We ran Boltzmann equation in r²SCAN+rVV10, with Cd's mass set to 200.6 on ordered Hg₀.₇₅Cd₀.₂₅Te [P4̄3m, no. 215] (temperature: 300, mass of: Cd, mass: 200.6) and found that its mean phonon Γ/ω at 300 K (r2SCAN BTE, atomic mass of one species altered) is 5.96 %, its relative coherence contribution to the lattice thermal conductivity at 300 K (BTE, r2SCAN, one element's mass changed) is 12.08 %, its four-phonon contribution to the total scattering rate of heat-carrying phonons at 300 K with one element's mass modified (BTE, r2SCAN) is 56.6 % and its phonon mean free path at 50% cumulative lattice thermal conductivity at 300 K (BTE, r2SCAN, one element's mass changed) is 6.6 nm.